Computed values

At the RPBE level, the (201̄) face of Zr₂NiGa₃ in Cm, monoclinic shows a DFT-RPBE adsorption energy E_ads of H of -0.34 eV, a *CO adsorption energy ΔE from RPBE of -1.544 eV and a ΔE(*H) − ΔE(*CO) (GGA-RPBE) of 1.21 eV.